[r²SCAN] Ga3Ca3N5 in P-1, triclinic: minimum anti-site pair energy = 1.60 eV
[r²SCAN] Mn14FeGa in Cmmm: minimum anti-site pair energy = -0.22 eV
[r²SCAN] Al4Fe5 in I4/mmm, tetragonal: minimum anti-site pair energy = -0.16 eV
[r²SCAN] Co5FeZr2B2 in P4/mbm, tetragonal, elements: metals: minimum anti-site pair energy = 1.03 eV
[r²SCAN] BeRh in Pm-3m, cubic, elements: metals: minimum anti-site pair energy = 2.71 eV